Calculated properties

Crystal; Space group; Theory; Result
TlPaOBr₄; C2/m; r²SCAN+rVV10; "cell volume V (14 atoms) 423.5 Å³; volume per atom 30.25 Å³"
K₄₀Cu₇AsO₁₆Se₈; P1; HSEsol; cell volume V (72 atoms) 1928 Å³
FePt₂Pd; P4/mmm; PET-OMat-S (machine-learned potential); "cell volume V 59.20 Å³; number of atoms in the cell 4"
SrB₂S₄; Cccm; r²SCAN; cell volume V (Z = 4) 549.2 Å³
Ru3Ir; Pmm2; GGA-PBEsol; "cell volume V 53.99 Å³; number of atoms in the cell 4"
FeSi; Pm3̄m; PET-OMat-S (machine-learned potential); "cell volume V (Z = 1) 20.92 Å³; volume per atom 10.46 Å³"
Ni₈Cr₂O₁₁; P3̄; r²SCAN+U; "cell volume V 588.4 Å³; number of atoms in the cell 63"
Mn₃Fe₈Co; R32; GGA-PBEsol; cell volume V (hexagonal axes, 36 atoms) 356.9 Å³
WMo₂Ni; P4/mmm; EAM (force field); cell volume V (Z = 1) 62.28 Å³
TaNbP₂; P6̄; PET-OMAD-S (machine-learned potential); "cell volume V 210.5 Å³; number of formula units Z 3"
ZrSiO₄; I4₁/amd; GGA-PBE; cell volume V (24 atoms) 268.8 Å³
Co₃Ge₂; P6̄m2; SevenNet-l3i5 (machine-learned potential); "cell volume V 65.00 Å³; number of formula units Z 1; volume per atom 13.00 Å³"
FePdNi₂; R3m; MACE-MPA-0 (machine-learned potential); "cell volume V (hexagonal axes) 150.7 Å³; number of formula units Z 3; volume per atom 12.56 Å³"
InGaP2; Pmn21; PET-OMat-S+D3(BJ) (machine-learned potential); "cell volume V 181.7 Å³; number of formula units Z 2"
Cs₃ClBr₂; P6̄m2; r²SCAN; "cell volume V 279.7 Å³; number of atoms in the cell 6"
Hg₂NiF₄; Imma; PBE+U; cell volume V (Z = 4) 479.4 Å³